Computed values

crystal  space group  system  experiment  method  remark  result
K8Sb2Po  Immm  -  -  r²SCAN + SOC  -  valence spin splitting 0.00 meV; valence spin splitting coefficient α 0.00 eV Å; conduction spin splitting 0.00 meV; conduction spin splitting coefficient α 0.00 eV Å
diamond-cubic Ge  Fd-3m  -  bulk modulus = 77.2 GPa (diamond, 298 K)  r2SCAN  -  bulk modulus 72 GPa
amorphous tantalum niobium oxide (Nb/(Ta+Nb) = 0.44)  -  -  -  r²SCAN+rVV10  a learned potential made the glass; this method failed its lab check; its conductivities tend to be low  Allen-Feldman thermal conductivity at 300 K 0.684 W/(m K); thermal diffusivity at 300 K 0.329 mm²/s
cubic WNi4Pt  F-43m  -  -  r2SCAN  -  field gradient Vzz (W) 0.00 ×10²¹ V/m²; field gradient Vzz (Ni) -2.84 ×10²¹ V/m²; field gradient's asymmetry (Ni) 0.00; quadrupole coupling size (Ni) 11.1 MHz; highest NQR line (Ni) 5.56 MHz; field gradient Vzz (Pt) 0.00 ×10²¹ V/m²
low cordierite Mg2Al4Si5O18  -  -  -  r2SCAN  -  electron Frohlich coupling 2.00; electron polaron binding 184 meV; electron polaron mass 0.75 m_e; hole Frohlich coupling 6.30; mean longitudinal polar phonon 89 meV
monoclinic MgHgZn2TeSe3  Cm  +3% biaxial strain in the (001) plane  -  HSE06  -  longest distance from Mg to its first shell of neighbours 2.780 Å; strain normal to the (001) plane -3.760 %
cubic GaN(100) on hexagonal CdSe(10-10)  -  -  -  r²SCAN+rVV10  -  work of separation 1.71 J/m²; shortest distance across 2.20 Å; interface dipole -1.82 eV
monoclinic W2NCl9  P2_1/c  -  -  r²SCAN+rVV10  -  field gradient Vzz (N) -3.45 ×10²¹ V/m²; field gradient's asymmetry (N) 0.23; quadrupole coupling size (N) 1.70 MHz; highest NQR line (N) 1.38 MHz
amorphous indium-gallium-zinc-oxygen (14.3 at.% In, 14.3 at.% Ga, 14.3 at.% Zn and 57.1 at.% O)  -  carbon substitutional on gallium, mean over sites  -  r2SCAN  the same calculation in HSE06 failed its lab check; a learned potential made the glass; only 1 of 6 sites gave a value  transition level above valence band (+1/0) 2.44 eV; transition level above valence band (0/-1) 2.19 eV
monoclinic Li2NiO3  C2/m  -  -  r²SCAN+U  -  mean Bader basin volume (Li) 2.7 Å³; mean Bader basin volume (Ni) 6.5 Å³; mean Bader basin volume (O) 11.7 Å³
tetragonal CeHgSbO  P4/nmm  -  -  r2SCAN  -  volume 22.8 Å³ per atom
Zr3CrMn8  P1  -  -  r2SCAN  -  calculated band gap 0.00 eV
monoclinic Gd(NO3)(OH)2  P2_1  -  -  r2SCAN  -  formation energy -1.58 eV per atom
tetragonal Hf4Ni4AlGaSb2  I-4  -  -  PBEsol+U  doubtful: the gap is so narrow that the bands may be crossed or inverted  calculated band gap 0.09 eV
(010)-oriented monoclinic K2SrZn2S4 surface  C2/m  4.0 Å film  -  PBEsol  -  surface electron affinity 2.04 eV
monoclinic Ga3In2As4Sb  Cm  -  -  r2SCAN  -  density 5.471 g/cm³; mean distance to the nearest neighbour 2.511 Å; lattice constant a 13.84 Å; lattice constant b 4.196 Å; lattice constant c 10.29 Å; β of the conventional cell 119.0 °
orthorhombic TlCaRhF6  Imma  -  -  r2SCAN  -  field gradient Vzz (Rh) 4.80 ×10²¹ V/m²; field gradient's asymmetry (Rh) 0.04
Y4Ni3Cu  Pmm2  -  -  r2SCAN  metallic, and in good metals electrons carry most of the heat  bulk over shear modulus 3.53; longitudinal sound speed 4.20 km/s; transverse sound speed 1.91 km/s; mean sound speed 2.15 km/s; Debye temperature 234 K; minimum lattice thermal conductivity 0.60 W/(m K)
(100)-oriented tetragonal Sc2AlSi2 surface  P4/mbm  19.6 Å film  -  PBEsol  -  surface energy 1.65 J/m²
monoclinic PdCuGa6  C2/m  -  -  r2SCAN  -  colour CIELAB (L*) 87; colour CIELAB (a*) 0.00; colour CIELAB (b*) -2; colour CIELAB (C*) 2
orthorhombic BiNiB3O7  Aem2  -  -  r²SCAN+U  -  vibrational free energy (50 K) 104 meV/atom; vibrational free energy (100 K) 103 meV/atom; vibrational free energy (200 K) 98 meV/atom; vibrational free energy (298 K) 88 meV/atom; vibrational free energy (600 K) 28 meV/atom; vibrational free energy (1000 K) -101 meV/atom
BiAsO4  I41/a  -1.5% biaxial strain in the (110) plane, other dimensions held  -  r2SCAN  -  static dielectric constant 26.7
tetragonal Ca2Cu3AuAl4  P-4m2  -  -  r2SCAN  metallic, and in good metals electrons carry most of the heat  bulk over shear modulus 2.46; longitudinal sound speed 4.85 km/s; transverse sound speed 2.49 km/s; mean sound speed 2.79 km/s; Debye temperature 315 K; minimum lattice thermal conductivity 0.79 W/(m K)
orthorhombic Sr2Pt2Al  Immm  -  -  r2SCAN  -  unscreened plasma energy of free electrons 3.97 eV; least unscreened plasma energy over polarisations 2.11 eV; lowest plasmon 12.02 eV; plasmonic quality −ε1/ε2 at 633 nm 0.41; sunlight absorbed by an opaque piece 43 %; daylight through a 10 nm film 42 %